Task: estimate the DFT-r2SCAN result for a self-trapped electron in ordered Hf0.5Ti0.5O2 (No. 2).
Answer: polaron stabilization energy 0.62 eV, energy level below the conduction band minimum 1.42 eV, structural distortion energy ΔE_dist 0.80 eV and activation energy for hopping 0.17 eV

Task: estimate the DFT-PBEsol result for TiWMoCo (No. 44) (+0.5% uniaxial strain parallel to [010]).
Answer: cell parameter a 3.120 Å, cell parameter along the b axis 4.274 Å, lattice parameter c 8.573 Å, ρ_calc 11.23 g/cm^3, mean NN distance 2.635 Å and min. W–1NN distance 2.627 Å

Task: estimate the r²SCAN+rVV10 with HSE06 band edges result for trigonal GaPO4(0001) grown on rhombohedral CaSnO3(0001).
Answer: valence band offset of the film with respect to the substrate -0.41 eV and conduction band offset of the film with respect to the substrate 1.50 eV

Q: What does r²SCAN with HSE06 band edges give for Ti3Pt on top of GaSb(110) (remark: this method failed its lab check)?
A: The electron Schottky barrier is 0.25 eV and the hole Schottky barrier is 0.28 eV.

Task: estimate the DFT-HSE06 result for Ta4IrCu3 (Pmmm) (+0.75% uniaxial strain along [010]).
Answer: computed electronic band gap 0.00 eV

Task: estimate the DFT-PBEsol result for anti-K2NiF4-type Ca4As2O.
Answer: average volume per atom 22.2 Å^3/atom

Task: estimate the DFT-r2SCAN result for the 99Ru Mössbauer spectrum of Sc3RuGa3Si2 (No. 189).
Answer: δ(Ru) relative to metallic Ru -0.33 mm/s, Ru Mössbauer quadrupole coupling constant e²qQ 0.25 mm/s, V_zz(Ru) 3.28 ×10²¹ V/m² and η of the EFG at Ru 0.00

Q: What does DFT-HSE06 give for a C–Hf defect pair (C(O)–Hf(In)) in bixbyite indium oxide (No. 206)?
A: The total magnetic moment in charge state 0 is 1 μB.

Task: estimate the DFT-PBEsol result for AuSnSb (No. 198).
Answer: polycrystalline P-wave velocity 3.390 km s⁻¹, v_t (polycrystal) 1.544 km s⁻¹ and Debye temperature from elastic wave velocities 178.7 K

Task: estimate the r²SCAN+rVV10 result for CaAgBi (No. 62).
Answer: interband imaginary permittivity ε″ at 0.5 eV 2.9, interband imaginary permittivity ε″ at 0.75 eV 3.3, interband imaginary permittivity ε″ at 1 eV 4.8, interband imaginary permittivity ε″ at 1.25 eV 6.4, interband imaginary permittivity ε″ at 1.5 eV 9.0 and interband imaginary permittivity ε″ at 2 eV 15

Q: What does DFT-r2SCAN give for HfCoZn2 (No. 59)?
A: The Hf 5d orbital occupancy per atom is 3.7, the barycentre of the filled part of the Hf 5d band referenced to the Fermi energy is -2.38 eV, the Co 3d orbital occupancy per atom is 7.9, the barycentre of the filled part of the Co 3d band referenced to the Fermi energy is -1.94 eV, the Zn 3d orbital occupancy per atom is 9.9 and the barycentre of the filled part of the Zn 3d band referenced to the Fermi energy is -7.58 eV.

Task: estimate the DFT-r2SCAN result for orthorhombic-I zirconia.
Answer: root-mean-square displacement of zirconium atoms along a at 298 K 0.054 Å, u_rms(Zr) along b at 298 K 0.055 Å, u_rms of Zr along c at 298 K 0.053 Å, root-mean-square displacement of oxygen atoms along a at 298 K 0.072 Å, u_rms(O) along b at 298 K 0.069 Å and u_rms of O along c at 298 K 0.067 Å

Q: What does DFT-r2SCAN give for MoAl6 (No. 63)?
A: The ρλ product along the least favorable axis is 28.8 ×10⁻¹⁶ Ω m².

Task: estimate the r²SCAN and r²SCAN+rVV10 result for Ba2LaInS5 (Cmc21).
Answer: highest polar LO phonon frequency 351 cm-1

Q: What does DFT-r2SCAN give for AuCrSe2 (No. 166)?
A: The hole eff. mass (ab plane) is 0.57 m_0 and the hole effective mass along c is 0.52 m_0.

Task: estimate the r²SCAN+rVV10 result for I4/mmm ZrH2(112) on I4/mmm BaO2(001) (remark: this method failed a lab check: work of separation).
Answer: work of separation 3.11 J/m²